First-principles data

We ran r²SCAN on Ta3Fe2Si [Pm] and found that its formation energy per atom is -0.3 eV atom⁻¹.